TiNb2B2 (No. 127) by r2SCAN meta-GGA -> interband part of Im ε(ω) at a photon energy of 3 eV 15, interband part of Im ε(ω) at a photon energy of 5 eV 12
ThHg2Cd (No. 225) by r2SCAN meta-GGA -> interband part of Im ε(ω) at a photon energy of 3 eV 14, interband part of Im ε(ω) at a photon energy of 5 eV 5.4
YPt5Al (P4/mmm) by r2SCAN meta-GGA -> interband part of Im ε(ω) at a photon energy of 3 eV 17, interband part of Im ε(ω) at a photon energy of 5 eV 8.7
BaY2Rh9 (No. 166) by r2SCAN meta-GGA -> interband part of Im ε(ω) at a photon energy of 0.5 eV 96, interband part of Im ε(ω) at a photon energy of 0.75 eV 73, interband part of Im ε(ω) at a photon energy of 1 eV 55, interband part of Im ε(ω) at a photon energy of 1.25 eV 48, interband part of Im ε(ω) at a photon energy of 1.5 eV 40, interband part of Im ε(ω) at a photon energy of 2 eV 28
ordered Hf0.25Zr0.75As (No. 156) by r2SCAN meta-GGA -> interband part of Im ε(ω) at a photon energy of 0.5 eV 49, interband part of Im ε(ω) at a photon energy of 0.75 eV 40, interband part of Im ε(ω) at a photon energy of 1 eV 34, interband part of Im ε(ω) at a photon energy of 1.25 eV 32, interband part of Im ε(ω) at a photon energy of 1.5 eV 27, interband part of Im ε(ω) at a photon energy of 2 eV 16
LaRhIn (No. 189) by r2SCAN meta-GGA -> interband part of Im ε(ω) at a photon energy of 0.5 eV 93, interband part of Im ε(ω) at a photon energy of 0.75 eV 52, interband part of Im ε(ω) at a photon energy of 1 eV 27, interband part of Im ε(ω) at a photon energy of 1.25 eV 24, interband part of Im ε(ω) at a photon energy of 1.5 eV 19, interband part of Im ε(ω) at a photon energy of 2 eV 20
LaScPt2 (No. 38) by r2SCAN meta-GGA -> interband part of Im ε(ω) at a photon energy of 0.5 eV 69, interband part of Im ε(ω) at a photon energy of 0.75 eV 39, interband part of Im ε(ω) at a photon energy of 1 eV 24, interband part of Im ε(ω) at a photon energy of 1.25 eV 13, interband part of Im ε(ω) at a photon energy of 1.5 eV 11, interband part of Im ε(ω) at a photon energy of 2 eV 15
Sc4As3Se (No. 65) by r2SCAN meta-GGA -> interband part of Im ε(ω) at a photon energy of 0.5 eV 2.1, interband part of Im ε(ω) at a photon energy of 0.75 eV 1.0, interband part of Im ε(ω) at a photon energy of 1 eV 2.9, interband part of Im ε(ω) at a photon energy of 1.25 eV 5.9, interband part of Im ε(ω) at a photon energy of 1.5 eV 7.5, interband part of Im ε(ω) at a photon energy of 2 eV 8.7
BiPtS (No. 198) by r2SCAN meta-GGA -> interband part of Im ε(ω) at a photon energy of 0.5 eV 70, interband part of Im ε(ω) at a photon energy of 0.75 eV 32, interband part of Im ε(ω) at a photon energy of 1 eV 13, interband part of Im ε(ω) at a photon energy of 1.25 eV 15, interband part of Im ε(ω) at a photon energy of 1.5 eV 20, interband part of Im ε(ω) at a photon energy of 2 eV 18
MnFe3Co4 (No. 229) by r2SCAN meta-GGA -> interband part of Im ε(ω) at a photon energy of 0.5 eV 14, interband part of Im ε(ω) at a photon energy of 0.75 eV 11, interband part of Im ε(ω) at a photon energy of 1 eV 17, interband part of Im ε(ω) at a photon energy of 1.25 eV 27, interband part of Im ε(ω) at a photon energy of 1.5 eV 28, interband part of Im ε(ω) at a photon energy of 2 eV 22
YbAg2Se2 (P-3m1) by r2SCAN meta-GGA -> interband part of Im ε(ω) at a photon energy of 0.5 eV 17, interband part of Im ε(ω) at a photon energy of 0.75 eV 4.4, interband part of Im ε(ω) at a photon energy of 1 eV 2.9, interband part of Im ε(ω) at a photon energy of 1.25 eV 2.7, interband part of Im ε(ω) at a photon energy of 1.5 eV 3.5, interband part of Im ε(ω) at a photon energy of 2 eV 1.9
Sc6Sn2O (No. 225) by r2SCAN meta-GGA -> interband part of Im ε(ω) at a photon energy of 0.5 eV 52, interband part of Im ε(ω) at a photon energy of 0.75 eV 52, interband part of Im ε(ω) at a photon energy of 1 eV 25, interband part of Im ε(ω) at a photon energy of 1.25 eV 22, interband part of Im ε(ω) at a photon energy of 1.5 eV 10, interband part of Im ε(ω) at a photon energy of 2 eV 11